First-principles data

We ran r2SCAN+rVV10 on monoclinic AgW2O2F9 [P2/c, no. 13] and found that its E_above_hull is 0.0 meV atom⁻¹, its cohesive energy is 4.99 eV per atom, its density ρ is 6.10 g/cm³ and its DFT+SOC formation energy is -2.581 eV per atom.
We ran HSE06 hybrid DFT on the orthorhombic Mg-Zr-Co compound MgZrCo (001) surface [Cmcm, no. 63] (11.9 Å film) (remark: doubtful: it includes the strain energy of another functional's geometry) and found that its E_surf is 1.7 J/m2.
When tetragonal W2MoB2 (tungsten molybdenum boride) [P4/mbm, no. 127] is calculated with SevenNet-0 (machine-learned potential), the incompressibility is 298 GPa.
We ran r2SCAN + spin-orbit coupling on monoclinic Nb-Co-Ni compound NbCoNi6 [C2/m, no. 12] and found that its spin-only saturation magnetization μ₀M_s is 0.50 T.
When hexagonal Mn2AlC (manganese aluminum carbide) [P63/mmc, no. 194] is calculated with r2SCAN meta-GGA, the Mn 3d electron count per atom (filled states) is 5.7, the DOS-weighted average of E − EF over occupied Mn 3d states is -2.76 eV, the Al 3p electron count per atom (filled states) is 2.4, the DOS-weighted average of E − EF over occupied Al 3p states is -3.79 eV, the C 2p electron count per atom (filled states) is 3.4 and the DOS-weighted average of E − EF over occupied C 2p states is -5.23 eV.
When orthorhombic Nb(S2)(P2S6) [Cmce, no. 64] is calculated with r2SCAN+rVV10, the heat of formation is -0.5 eV per atom.
We ran r2SCAN meta-GGA on orthorhombic Fe-Pd compound FePd3 [Pmmn, no. 59] and found that its average Bader charge of Fe is 0.83 e and its average Bader charge of Pd is -0.28 e.
We ran r2SCAN meta-GGA on tetragonal CaCo2B2N [I4/mmm, no. 139] and found that its largest sphere-integrated spin magnetisation is 0.93 Bohr magnetons.
We ran RPBE on the (101) surface of MgPt [P4/mmm] and found that its E_ads of CO (RPBE) is -1.139 eV.
We ran r2SCAN meta-GGA on monoclinic Na3Mg2SbSe6 [C2/m, no. 12] and found that its CBM effective mass is 0.83 m_e.
We ran r2SCAN+rVV10 on LaScO3(001) on top of RuAl(110) (remark: it rests on a soft mode; an idealized interface; this method failed its lab check) and found that its relaxed-ion inverse interface capacitance is -0.2 m²/F and its added EOT (electronic + ionic response) is -0.1 Å.
We ran HSE06 hybrid DFT on monoclinic DB-TTF (C14H8S4) [Cc, no. 9] and found that its calculated electronic band gap is 2.8 eV.